Calculated properties

Zr4GeSn3 in P-43m; PET-OMat-S (machine-learned potential); cell volume V: 270.9 Å³; number of atoms in the cell: 8
Na2Li3Mn3O8 in P2/m; r2SCAN+U; conventional cell volume (16 atoms): 161.0 Å³
Mn2GeRuO6 in R-3; r2SCAN+U; unit-cell volume (hexagonal axes): 642.6 Å³; number of formula units Z: 6
K2W3Mo3Se6 in P-6; r2SCAN+rVV10; conventional cell volume: 317.8 Å³; number of atoms in the cell: 14; volume per atom: 22.70 Å³
CuIn3 in Pm-3m; DFT (PBEsol); unit-cell volume: 84.85 Å³; number of formula units Z: 1
Cd2HgS2Te in Imm2; Stillinger-Weber (force field); unit-cell volume (12 atoms): 330.9 Å³
LaRu2AsP in I4mm; rev-vdW-DF2; cell volume V (Z = 2): 183.9 Å³
Ta2HfW5 in P-4m2; r2SCAN meta-GGA; conventional cell volume (8 atoms): 134.6 Å³
KInMoWO8 in P3m1; PET-OMat-S (machine-learned potential); cell volume (12 atoms): 226.8 Å³
Cs2Rb2NiPdSe4 in Pmm2; r2SCAN meta-GGA; conventional cell volume: 305.2 Å³; number of formula units Z: 1
Na2NiO2 in Immm; DFT (PBE); unit-cell volume: 126.5 Å³; number of formula units Z: 2
Ir7Co in I4/mmm; DFT (PBEsol); conventional cell volume: 219.3 Å³; number of formula units Z: 2